Simulation summary

formula, symmetry, method, states at the Fermi level [per eV per atom]
La4CuAl3, No. 123, r²SCAN, 0.61